Task: estimate the hybrid DFT (HSE06) result for CaNi2AsN (space group Cmcm).
Answer: calculated bandgap 0.00 eV

Q: What does DFT (r2SCAN) give for BaYBO4 (space group P21/m)?
A: The E(VB) − E(VB−1) is 0.13 eV.

Task: estimate the HSE06+SOC result for the interface of AlAsP (68.75% P) with AlGaAs (43.75% Al) on a (001) GaAs substrate.
Answer: conduction band lineup (second layer measured from the first layer) 0.582 eV, valence band lineup (first layer measured from the second layer) -0.547 eV, calculated bandgap of the first layer 1.880 eV and calculated bandgap of the second layer 1.916 eV

Q: What does hybrid DFT (HSE06) give for trigonal IrRuSrS6 (space group P312, trigonal)?
A: The K_0 is 104 GPa.

Q: What does DFT (PBEsol) give for orthorhombic AlAg5NiRu (space group Pmm2, orthorhombic)?
A: The DOS near E_F (about ±0.2 eV) is 0.743 states/eV per atom, the spin polarization near E_F is -19.32 % and the largest atomic spin magnetic moment is 0.486 μ_B.

Task: estimate the r2SCAN+rVV10 result for Na2PbHgBr6 (space group R3).
Answer: atomic volume 30.7 A^3/atom

Q: What does SevenNet-0 (machine-learned potential) give for HfZr3SnO10 (space group R3m)?
A: The polycrystalline shear modulus in the Voigt-Reuss-Hill approximation is 89.83 GPa, the polycrystalline Young's modulus (Hill) is 237.6 GPa, the elastic stiffness c11 is 343.2 GPa, the elastic stiffness c12 is 146.1 GPa, the elastic stiffness c13 is 188.4 GPa and the elastic stiffness c33 is 280.1 GPa.

Q: What does DFT (PBEsol) give for Mg substituting for Sc (8-fold site) in YSc4Ir5 (space group P4/mmm) (1 in 16)?
A: The substitution energy E_sub is 1.22 eV.

Q: What does DFT (r2SCAN) give for orthorhombic Ni3Pt2Pd2 (space group Cmmm, orthorhombic)?
A: The ρ is 13.44 g/cc, the average distance from each atom to its closest neighbor is 2.505 Å, the lattice constant a is 3.664 Å, the lattice constant b is 19.79 Å, the unit cell dimension c is 2.655 Å and the avg. NN distance at the Pd site (11 neighbors) is 2.863 Å.

Q: What does r2SCAN+DMFT at 600 K with a fixed double counting, paramagnetic give for tetragonal AlCr2LiSi2 (space group P4mm, tetragonal) (double counting: fixed, bands: r2scan, kelvin: 600)?
A: The band gap of the paramagnetic state from DMFT is 0.0 eV, the largest screened local moment along one axis from paramagnetic DMFT is 0.89 μ_B and the highest DMFT-calculated instantaneous local moment along the quantization axis is 2.12 μ_B.

Q: What does DFT (r2SCAN) give for monoclinic AcP5 (space group P21/m, monoclinic)?
A: The electron effective mass at 6° from [101] is 0.29 m0, the electron effective mass at 2° from [10−1] is 0.64 m0 and the electron effective mass m_e* along the b direction is 0.90 m0.

Q: What does DFT (r2SCAN) give for IrO2 (space group P42/mnm)?
A: The L* (CIELAB colour) is 45, the CIELAB red-green coordinate a* is 15, the b* (CIELAB color) is -3 and the C* is 15.

Task: estimate the DFT (r2SCAN) result for CaIr4P3 (space group P4/mmm).
Answer: interband ε_2 at 3 eV 16 and interband ε_2 at 5 eV 11

Q: What does r2SCAN+U give for 4H-Ba0.5Sr0.5MnO3?
A: The average vibrational frequency of the barium atoms is 112 cm⁻¹, the average vibrational frequency of the strontium atoms is 118 cm⁻¹, the average vibrational frequency of the manganese atoms is 337 cm⁻¹ and the average vibrational frequency of the oxygen atoms is 417 cm⁻¹.

Q: What does DFT (PBEsol) give for orthorhombic Sn3HfO8 (space group Cmmm, orthorhombic) (under biaxial strain of -1.5% in the (100) plane)?
A: The static dielectric constant ε_0 is 14.1.

Q: What does DFT (r2SCAN) give for a-Si0.62Al0.38O1.122N0.458 (remark: a learned potential made the glass)?
A: The per-atom formation energy is -2.365 eV atom⁻¹.

Task: estimate the DFT (r2SCAN) result for trigonal ZrSc2N3 (space group P-3m1, trigonal).
Answer: L* (CIELAB colour) 38, CIELAB red-green coordinate a* 45, b* (CIELAB color) -21 and C* 50

Q: What does r2SCAN+SOC give for orthorhombic Cu2GeS3 (copper germanium sulfide) (space group Imm2, orthorhombic) (remark: The undoped crystal's own electrons and holes change the coefficient by 10 μV/K or more up to 10²⁰ per cm³ at 300 K, up to 10²⁰ at 600 K and up to 10²¹ at 900 K, and the second set's often at heavier doping and lower temperature too. Those values, of which some even have their sign reversed, hang on the overlap, and on giving electrons and holes the same relaxation time. r2SCAN can close a real gap. HSE06 gives these bands a gap of 0.65 eV)?
A: The undoped conductivity σ divided by scattering time τ at 300 K is 3.5 ×10¹⁸ per Ω m s, the undoped conductivity σ divided by scattering time τ at 600 K is 8.0 ×10¹⁸ per Ω m s and the undoped conductivity σ divided by scattering time τ at 900 K is 13 ×10¹⁸ per Ω m s.

Task: estimate the r2SCAN+rVV10 with HSE06 band edges result for α-Pt2Si(100) on tetragonal ZnSnAs2(100) (remark: this method failed a lab check: a barrier's change between two metals on one substrate).
Answer: electron Schottky barrier 0.27 eV and hole Schottky barrier 0.37 eV

Q: What does DFT (r2SCAN) give for Pd6PtGe (space group Cmmm)?
A: The average Pd Bader charge is -0.05 e, the average Pt Bader charge is -0.26 e and the average Ge Bader charge is 0.55 e.

Q: What does HSE06+SOC give for orthorhombic Nb8SrO14 (space group Pbam, orthorhombic)?
A: The Seebeck coefficient along a at zero doping and T = 600 K is -585 μV K⁻¹, the Seebeck coefficient along a at zero doping and T = 900 K is -410 μV K⁻¹, the intrinsic Seebeck coefficient along the b axis at 600 K is -162 μV K⁻¹, the intrinsic Seebeck coefficient along the b axis at 900 K is -136 μV K⁻¹, the undoped c-axis Seebeck coefficient at 600 K is -737 μV K⁻¹ and the undoped c-axis Seebeck coefficient at 900 K is -533 μV K⁻¹.

Q: What does DFT (r2SCAN) give for orthorhombic Sn9Al4Sr7 (space group Fmm2, orthorhombic)?
A: The formation energy is -0.54 eV atom⁻¹.

Task: estimate the DFT (r2SCAN) result for orthorhombic CaAl2S4 (calcium thioaluminate) (space group Pnma, orthorhombic).
Answer: shortest Al–S distance 2.24 Å and shortest Ca–S distance 2.78 Å

Q: What does r2SCAN+U give for hexagonal TiMn3O8 (space group P63mc, hexagonal) (evaluated at temperature T = 300 K)?
A: The lattice thermal conductivity (κ_l) along [100] is 25 W/(m·K), the κ_L along b is 25 W/(m·K) and the κ_L,c is 16 W/(m·K).